Computed values

[r2SCAN] Ba4HfSn3O12 (space group Im-3m): volume of the unit cell = 568.4 Å³, number of atoms in the cell = 40
[r2SCAN+rVV10] CrAsTe3 (space group #160): volume of the unit cell (hexagonal axes, Z = 3) = 397.2 Å³, volume per atom = 26.48 Å³